* PtNi6Ge (P-6m2, no. 187), neutral interstitial H (H_i), 24-atom cell: DFT (PBEsol) maximum host-atom displacement 0.036 Å
* Cd2Zn2Se3Te (Pm, no. 6), neutral Te self-interstitial (Te_i), 32-atom cell: DFT (r2SCAN) maximum host-atom displacement 1.418 Å
* ordered InAs0.2Sb0.8 (Cm, no. 8), neutral interstitial H (H_i), 30-atom cell: DFT (r2SCAN) maximum host-atom displacement 0.539 Å
* BeCd3S2Te2 (R3m, no. 160), neutral Cd-on-S antisite defect (CdS) (next to 1 Be), 32-atom cell: DFT (r2SCAN) maximum host-atom displacement 0.518 Å